{"compound": "Ca2Cu3Ga6", "space_group": "R-3c", "method": "r²SCAN", "bulk elastic modulus [GPa]": 78}
{"compound": "Sr3GaN3", "space_group": "P63/m", "system": "N-site O, at the allowed chemical potentials that minimize its formation energy", "method": "r2SCAN with HSE06 band edges", "remark": "further charges may be stable", "formation energy in the 0 charge state with the Fermi level at the valence band maximum [eV]": 0.72}
{"compound": "Ta3NbW", "space_group": "C2/m", "method": "r²SCAN", "cell volume per atom [Å3/atom]": 17.5}
{"compound": "CaYMgGa", "space_group": "F-43m", "method": "r²SCAN", "real part of the dielectric function at 633 nm": 1.7, "dielectric loss factor ε″ at 633 nm wavelength": 24}
{"compound": "K2S3", "space_group": "Cmc21", "method": "r2SCAN+rVV10 and r2SCAN", "remark": "signs depend on the cell's orientation", "piezoelectric matrix element d15 (strain-charge form) [pC/N]": 2.9, "piezoelectric matrix element d24 (strain-charge form) [pC/N]": -3.8, "piezoelectric matrix element d31 (strain-charge form) [pC/N]": 6.9, "piezoelectric matrix element d32 (strain-charge form) [pC/N]": -4.3, "piezoelectric matrix element d33 (strain-charge form) [pC/N]": 0.0}
{"compound": "Ba2Mn(PO4)2", "space_group": "P21/c", "system": "calculated at 300 K", "method": "r2SCAN+U", "lattice component of thermal conductivity (κ_l) [W/(m·K)]": 0.77, "k_L (no isotope scattering) [W/(m·K)]": 0.77, "lattice thermal conductivity at a crystallite size of 100 nm [W/(m·K)]": 0.73, "thermal diffusivity due to phonons [mm²/s]": 0.40, "constant-volume heat capacity [MJ/(m³ K)]": 1.96}
{"compound": "C18H5F5", "space_group": "P-1", "method": "r2SCAN+rVV10 shifted to the HSE06 gap", "computed absorption threshold measured from the band-gap energy [eV]": 0.01, "energy at which direct absorption first reaches 10 per micrometre [eV]": 2.90, "α_dir(589 nm) [per μm]": 0.00}
{"compound": "Mn3Zn", "space_group": "P4/mmm", "method": "r²SCAN", "⟨q_Bader⟩(Mn) [e]": 0.16, "⟨q_Bader⟩(Zn) [e]": -0.47}
{"compound": "VSe2", "space_group": "P63/mmc", "method": "r2SCAN+rVV10", "⟨q_Bader⟩(V) [e]": 1.38, "⟨q_Bader⟩(Se) [e]": -0.69}
{"compound": "Er3Ag3Ga8", "space_group": "Immm", "method": "r²SCAN", "shear modulus [GPa]": 50.4, "modulus of elasticity in tension [GPa]": 128, "Poisson's ratio σ": 0.27, "density ρ [g/cm³]": 8.91, "bulk modulus −V(∂P/∂V) [GPa]": 91.5, "universal anisotropy factor A_U": 0.32}
{"compound": "NbVPt6", "space_group": "P4/mmm", "method": "r²SCAN", "electronic density of states near the Fermi level (within about 0.2 eV) [states/eV per atom]": 0.540, "degree of spin polarisation around E_F [%]": 66.88, "largest atomic spin magnetic moment [μB]": 2.004}
{"compound": "ScNiGa2/AlGaN2 (000-1)", "method": "r²SCAN", "energy per unit interface area [J m⁻²]": 0.33}
{"compound": "Fe5Si3", "space_group": "P63/mcm", "system": "double counting: fixed, bands: pbesol, kelvin: 600", "method": "PBEsol+DMFT at 600 K with a fixed double counting", "share of the density of states projected onto magnetic ions at the poorer gap edge in dynamical mean-field theory (0 if there is no gap or a wide band sets it) [%]": 0.00}
{"compound": "MgRh3Ga2", "space_group": "P4/mmm", "method": "r²SCAN", "bulk elastic modulus [GPa]": 175}
{"compound": "NH4Ga(NH3)F4", "space_group": "C2/m", "system": "holes", "method": "r2SCAN+SOC", "Seebeck coefficient at 600 K and a carrier concentration of 1e+18 cm⁻³ [uV/K]": 787, "Seebeck coefficient at 600 K and a carrier concentration of 1e+19 cm⁻³ [uV/K]": 588, "Seebeck coefficient at 600 K and a carrier concentration of 1e+20 cm⁻³ [uV/K]": 389, "Seebeck coefficient at 600 K and a carrier concentration of 1e+21 cm⁻³ [uV/K]": 186}
{"compound": "Mg6PtGa2", "space_group": "P-62m", "method": "r²SCAN", "real part of the dielectric function at 633 nm": -24, "dielectric loss factor ε″ at 633 nm wavelength": 28}
{"compound": "CaMo2O7", "space_group": "P21", "system": "holes", "method": "HSE06+SOC", "remark": "The holes are so heavy that they may hop rather than move in bands, which the calculation assumes", "Seebeck coefficient at room temperature and a carrier concentration of 1e+18 cm⁻³ [uV/K]": 816, "Seebeck coefficient at room temperature and a carrier concentration of 1e+19 cm⁻³ [uV/K]": 617, "Seebeck coefficient at room temperature and a carrier concentration of 1e+20 cm⁻³ [uV/K]": 419, "Seebeck coefficient at room temperature and a carrier concentration of 1e+21 cm⁻³ [uV/K]": 218}
{"compound": "EuPdTl2", "space_group": "Cmcm", "method": "r²SCAN", "DOS at E_F with SOC [per eV per atom]": 0.74}
{"compound": "CaAg2SiS4", "space_group": "I222", "method": "r²SCAN", "shear modulus [GPa]": 14.2, "modulus of elasticity in tension [GPa]": 38.8, "Poisson's ratio σ": 0.37, "density ρ [g/cm³]": 4.03, "bulk modulus −V(∂P/∂V) [GPa]": 44.9, "universal anisotropy factor A_U": 0.81}
{"compound": "LuIn(BO3)2", "space_group": "R-3", "method": "r²SCAN", "E_hull [meV/atom]": 6, "E_coh per atom [eV atom⁻¹]": 6.42, "density ρ [g/cm³]": 6.22}
{"compound": "CeMnPuO6", "space_group": "P42nm", "method": "r2SCAN+U", "Mn-site V_zz [×10²¹ V/m²]": -3.06, "Mn-site field-gradient asymmetry parameter": 0.96, "magnitude of the Mn quadrupole coupling constant [MHz]": 24.4, "highest zero-field quadrupole resonance frequency of the Mn nuclei [MHz]": 6.49}
{"compound": "C15H17BrN2O4", "space_group": "P21", "method": "r2SCAN+rVV10 shifted to the HSE06 gap", "principal index of refraction at λ = 589 nm with vibration direction 43° from c": 1.62, "refractive index at 589 nm for light polarized along b": 1.68, "n (λ = 589 nm, E at 27° to a)": 1.79}
{"compound": "Gd2ZnO4", "space_group": "C2/m", "method": "HSE", "computed minimum vertical gap between the valence and conduction bands [eV]": 4.58}
{"compound": "RbKLiRhH6", "space_group": "P3m1", "method": "r²SCAN", "electron effective mass m* [mₑ]": 0.93}